| Compound | Space group | Functional | Remark | Result |
|---|---|---|---|---|
| SnO2 | P4_2/nmc, No. 137 | PBEsol | doubtful | unit cell volume 68.39 Å³; number of atoms in the cell 6; volume per atom 11.40 Å³ |
| ScTlTe3 | Cmc2_1, No. 36 | rev-vdW-DF2 | - | unit cell volume 658.5 Å³; number of formula units Z 4 |
| Cu2InAl3 | Fmm2 | PBEsol | - | unit cell volume 376.9 Å³; number of atoms in the cell 24 |
| Hf3N4 | Pnma | r²SCAN | - | unit cell volume 331.5 Å³; number of formula units Z 4 |